DFT results

According to r²SCAN, Cu4Zn3Al2 (P-3m1) has a unit-cell volume of 115.0 Å³ and a number of atoms in the cell of 9.

According to r2SCAN+rVV10, KTlSb2Te4 (R-3m) has a conventional cell volume (hexagonal axes) of 821.5 Å³ and a number of formula units Z of 3.

According to PET-MAD (a learned potential that was trained on r2SCAN), at its own relaxed structure and not DFT's, LaIr2 (Fd-3m) has a unit-cell volume of 460.1 Å³ and a number of formula units Z of 8.

At the r²SCAN level, NaO<sub>8</sub>ScW<sub>2</sub> (P2/c) shows a unit-cell volume (Z = 2) of 290.9 Å³.

At the PET-OMat-S (machine-learned potential) level, AlCoCuMn (P4mm) (remark: not the ground state) shows a cell volume V of 49.41 Å³, a number of formula units Z of 1 and a volume per atom of 12.35 Å³.

At the vdW-DF2 level, beta-zirconium monosilicide (Cmcm) shows a volume of the unit cell of 149.0 Å³, a number of atoms in the cell of 8 and a volume per atom of 18.62 Å³.

According to r2SCANh, antifluorite rubidium(I) oxide has a cell volume V (12 atoms) of 304.9 Å³ and a volume per atom of 25.41 Å³.

According to HISS, C<sub>2</sub>NTi<sub>3</sub> (I4/mmm) has a unit cell volume (12 atoms) of 115.6 Å³.

At the SevenNet-0 (machine-learned potential) level, AsBi<sub>3</sub>Ga<sub>4</sub> (P-43m) shows a unit cell volume of 245.8 Å³, a number of formula units Z of 1 and a volume per atom of 30.73 Å³.

According to PET-OMat-S (machine-learned potential), In<sub>3</sub>Sb<sub>2</sub>Sc<sub>3</sub>Te<sub>4</sub> (P-1) has a unit cell volume (Z = 1) of 356.4 Å³.

At the GGA-PBEsol level, Ag<sub>2</sub>Al<sub>6</sub>CuNi (Amm2) shows a unit cell volume of 297.4 Å³, a number of atoms in the cell of 20 and a volume per atom of 14.87 Å³.

According to HSE06, RbCuWO4 (I-4) has a conventional cell volume (Z = 2) of 275.4 Å³.

At the SevenNet-l3i5 (machine-learned potential) level, B<sub>2</sub>BaNa<sub>2</sub>O<sub>6</sub>Sr (Cm) shows a conventional cell volume (24 atoms) of 322.1 Å³.

At the GGA-PBE level, GeTi2C2Sn (P3m1) shows a unit cell volume of 102.8 Å³ and a number of formula units Z of 1.

At the LDA level, CGeSi<sub>4</sub> (Imm2) shows a unit-cell volume (12 atoms) of 200.2 Å³.

According to HSEsol, Cl<sub>6</sub>Fr<sub>2</sub>NaSb (Fm-3m) has a unit cell volume (40 atoms) of 1248 Å³.